According to PBEsol, ilmenite-type magnesium metagermanate in R-3 has a C44 of 85.62 GPa, a Poisson's ratio from the Hill-averaged bulk and shear moduli of 0.264, an aggregate compressional wave velocity VP of 7.947 km s⁻¹, a vt (polycrystal) of 4.502 km s⁻¹ and a Debye temperature (elastic) of 697.0 K. As measured, MgGeO3 (R-3) has a longitudinal speed of sound of 7.97 km/s (ilmenite structure, polycrystal) and a transverse speed of sound of 4.21 km/s (ilmenite structure, polycrystal).